{"formula": "cubic Laves phase Al2Tm(111) surface", "case": "terminated by 3 Al over Tm and, on the other side, terminated by Tm over Al", "xc": "DFT-r2SCAN", "average surface energy of the two slab faces [J m-2]": 1.43, "mean surface stress (f_xx + f_yy)/2 (tension positive) [N/m]": 1.4}
{"formula": "Cu3Sc", "sg": "R-3m", "xc": "DFT-r2SCAN", "absorptive part of the interband relative permittivity at 0.5 eV": 118, "absorptive part of the interband relative permittivity at 0.75 eV": 44, "absorptive part of the interband relative permittivity at 1 eV": 32, "absorptive part of the interband relative permittivity at 1.25 eV": 25, "absorptive part of the interband relative permittivity at 1.5 eV": 16, "absorptive part of the interband relative permittivity at 2 eV": 13}